{"compound": "BaGa2Ge2O8", "space_group": "P21/c", "system": "K on Ba's site", "method": "DD-RSH-CAM", "remark": "further charges may be stable", "charge-state transition level (0/−1) referenced to the VBM [eV]": 2.80, "charge-state transition level (0/−1) under the CBM [eV]": 5.01}
{"compound": "GaCuF6", "space_group": "C2/m", "method": "r2SCAN+rVV10 shifted to the HSE06 gap", "index of refraction for b-polarized light (589 nm)": 1.63, "index of refraction at 589 nm for light polarized 37° from the c-axis": 1.71, "n(589 nm) at 51° from the a axis": 1.80}
{"compound": "AlNiMoW", "space_group": "F-43m", "method": "PBEsol", "density of states N(E) averaged over approximately EF ± 0.2 eV [states/eV per atom]": 0.833, "mean Fermi velocity ⟨vF⟩ [10⁵ m/s]": 3.105, "Hill-averaged shear modulus GH [GPa]": 67.96, "aggregate Young's modulus Y (VRH) [GPa]": 185.3, "second-order elastic constant C11 [GPa]": 277.4, "second-order elastic constant C12 [GPa]": 200.6}
{"compound": "ZnYGe", "space_group": "P63/mmc", "method": "HSE06+SOC", "undoped conductivity σ along lattice vector a divided by scattering time τ at 300 K [×10¹⁸ per Ω m s]": 190, "undoped conductivity σ along lattice vector a divided by scattering time τ at 600 K [×10¹⁸ per Ω m s]": 190, "undoped conductivity σ along lattice vector a divided by scattering time τ at 900 K [×10¹⁸ per Ω m s]": 190, "σc/τ (undoped, 300 K) [×10¹⁸ per Ω m s]": 100, "σc/τ (undoped, 600 K) [×10¹⁸ per Ω m s]": 100, "σc/τ (undoped, 900 K) [×10¹⁸ per Ω m s]": 100}
{"compound": "bismuth scandate", "space_group": "C2/c", "method": "r2SCAN", "shear elastic modulus [GPa]": 61.6, "Young modulus [GPa]": 153, "Poisson's coefficient ν": 0.24, "density [g/cm^3]": 7.28, "bulk modulus (K) [GPa]": 94.5, "universal elastic anisotropy (AU)": 0.18}
{"compound": "Nb2NiRuSn2", "space_group": "I-42d", "system": "at 600 K", "method": "r2SCAN", "heat-carrier mean free path (median) [nm]": 31, "κ-weighted median phonon speed [km/s]": 2.8, "median lifetime of heat-carrying phonons [ps]": 9.5}
{"compound": "cubic KMgF3(100)/tetragonal BaWO4(001) interface", "method": "r2SCAN+rVV10", "work of separation per unit area [J/m2]": 0.911, "closest atomic contact across the interface [angstrom]": 2.15, "interface dipole [eV]": 0.537}
{"compound": "orthorhombic perovskite NaMgF3(010)/orthorhombic CaTiO3(010) interface", "method": "r2SCAN+rVV10", "work of separation per unit area [J/m2]": 2.14, "closest atomic contact across the interface [angstrom]": 1.97, "interface dipole [eV]": 0.602}
{"compound": "CrCuAgF6", "space_group": "C2/c", "method": "r2SCAN+U", "convex hull distance ΔE_hull [meV/atom]": 32, "density [g/cm^3]": 4.57}
{"compound": "Cr4BiAgO14", "space_group": "I4", "method": "r2SCAN", "dominant Raman mode frequency [cm^-1]": 968, "strongest Raman peak area as % of total spectral area": 27, "scattering efficiency per unit path length and solid angle of the strongest Raman peak [×10⁻⁹ per cm per sr]": 2000, "Raman efficiency summed over all modes [×10⁻⁹ per cm per sr]": 7600, "average electronic permittivity εel": 4.84}
{"compound": "La6PSe2S3", "space_group": "C2/m", "method": "r2SCAN+rVV10", "visible transmittance T_vis at a film thickness of 10 nm [%]": 79, "spectral extent of optical hyperbolicity [eV]": 0.00, "mean interband ε″ (800–2500 nm)": 6.7}
{"compound": "Mn4CrV5", "space_group": "P4/mmm", "method": "r2SCAN", "Fermi-level DOS projected onto V 3d orbitals (per eV per V atom)": 0.42, "Fermi-level DOS projected onto Cr 3d orbitals (per eV per Cr atom)": 0.23, "Fermi-level DOS projected onto Mn 3d orbitals (per eV per Mn atom)": 0.27}